Computed values

Cr<sub>3</sub>V<sub>3</sub>As<sub>2</sub> in R32, No. 155 was studied in r2SCAN, where its site moments (V) equals -0.41 μB and its site moments (Cr) equals 0.78 μB.